Computed values

With r2SCAN meta-GGA, we obtain for intermetallic Hf$_{2}$Mn$_{2}$In (Cmmm) a magnetic moment of 0.00 μB/formula unit.
With PBEsol+SOC, we obtain for the manganese platinum oxide MnPtO$_{3}$ (R$\bar{3}$) a magnetic moment of 0.00 μB/formula unit.
With r2SCAN meta-GGA, we obtain for CaAlBS$_{4}$ (Ama2) a magnetic moment of 0.00 μB/formula unit.
With r2SCAN+rVV10, we obtain for the potassium rhodium phosphide K$_{2}$RhP$_{2}$ (Cmcm) a magnetic moment of 0.00 μB/formula unit.
Calculations on Fe5Co3Ni2 (Cmmm) with r2SCAN meta-GGA (remark: another spin order may be lower) yield a magnetic moment of 20.24 μB/formula unit.
With r2SCAN+U, we obtain for the manganese gold fluoride MnAuF$_{6}$ (C2/c) a magnetic moment of 0.00 μB/formula unit.
With DFT (PBEsol), we obtain for the scandium hafnium carbide ScHf$_{3}$C$_{4}$ (Pm$\bar{3}$m) a magnetic moment of 0.00 μB/formula unit.
With HSE06 hybrid DFT, we obtain for Ba2ZnF6 (I4/mmm) a magnetic moment of 0.00 μB/formula unit.
Calculations on TaReB4 (P-6m2) with r2SCAN meta-GGA yield a magnetic moment of 0.00 μB/formula unit.
Calculations on intermetallic Tb$_{2}$TcAl (Fm$\bar{3}$m) with r2SCAN+rVV10 (remark: 4f moments left out) yield a magnetic moment of 0.00 μB/formula unit.
Calculations on PdIn$_{16}$Ge$_{7}$S$_{32}$ (C2/m) with r2SCANh yield a magnetic moment of 0.00 μB/formula unit.
Calculations on szomolnokite (FeSO$_{4}$·H$_{2}$O) with PBE+D3 (remark: D3 may have made this false; in its own antiferromagnetic order) yield a magnetic moment of 0.00 μB/formula unit.
Calculations on Hf$_{3}$AsN$_{3}$ (R3m) with r2SCAN meta-GGA yield a magnetic moment of 0.00 μB/formula unit.
Calculations on intermetallic Ir$_{2}$Be$_{2}$Al (P4/mbm) with r2SCAN meta-GGA yield a magnetic moment of 0.00 μB/formula unit.
Calculations on ScAlCO (P3m1) with r2SCAN+rVV10 yield a magnetic moment of 0.00 μB/formula unit.
With r2SCAN meta-GGA, we obtain for TcRhGeAs (Pmn2$_{1}$) (remark: the magnetic order is undecided) a magnetic moment of 0.35 μB/formula unit.
Calculations on the calcium tin oxide Ca$_{2}$SnO$_{4}$ (Pbam) with HSE06 hybrid DFT yield a magnetic moment of 0.00 μB/formula unit.
Calculations on schreibersite (Fe$_{3}$P) with r2SCAN meta-GGA yield a magnetic moment of 7.0 μB/formula unit.
Calculations on CsFe2F6 (Fd-3m) with DFT (PBE) yield a magnetic moment of 0.00 μB/formula unit.
Calculations on the barium chromium oxide Ba$_{3}$CrO$_{6}$ (Cmc2$_{1}$) with r2SCAN meta-GGA yield a magnetic moment of 0.00 μB/formula unit.
With mBEEF, we obtain for K3ErV2O8 (P-3m1) (remark: other calculations of this phase find no net moment) a magnetic moment of 3.00 μB/formula unit.
Calculations on intermetallic TiNiGa (P$\bar{6}$2m) with r2SCAN meta-GGA yield a magnetic moment of 0.30 μB/formula unit.
With r2SCAN meta-GGA, we obtain for low-temperature La$_{2}$WO$_{6}$ a magnetic moment of 0.00 μB/formula unit.
Calculations on IrOsO$_{2}$Br$_{4}$ (C2/m) with optB86b-vdW (remark: the magnetic order is undecided) yield a magnetic moment of 0.12 μB/formula unit.
With r2SCAN meta-GGA, we obtain for intermetallic ZrCoNiAl (F$\bar{4}$3m) a magnetic moment of 2.0 μB/formula unit.
Calculations on the gadolinium hafnium antimonide Gd$_{4}$HfSb$_{9}$ (P4/n) with PBE+U yield a magnetic moment of 0.00 μB/formula unit.
With r2SCAN+rVV10, we obtain for intermetallic Fe$_{2}$IrRh$_{6}$ (C2/m) (remark: other calculations of this phase find no net moment) a magnetic moment of 7.11 μB/formula unit.
With r2SCAN meta-GGA, we obtain for Sc4TiMnNi6 intermetallic (#164) (remark: another spin order may be lower) a magnetic moment of 3.50 μB/formula unit.
With r2SCAN+U+rVV10, we obtain for manganese chromium bromide (MnCrBr6) (#12) a magnetic moment of 7.00 μB/formula unit.
With r2SCAN meta-GGA, we obtain for intermetallic Sc$_{2}$Ni$_{2}$Sn (P4/mbm) a magnetic moment of 0.00 μB/formula unit.
With r2SCAN meta-GGA, we obtain for Sr8Ti7GeO24 (R-3) a magnetic moment of 0.00 μB/formula unit.
Calculations on the strontium gadolinium antimonide Sr$_{3}$GdSb$_{3}$ (Cc) with r2SCAN+rVV10 yield a magnetic moment of 0.00 μB/formula unit.